First-principles data

Task: estimate the r²SCAN result for Ti6Ru7Be in R-3.
Answer: unit cell volume (hexagonal axes, Z = 3) 585.5 Å³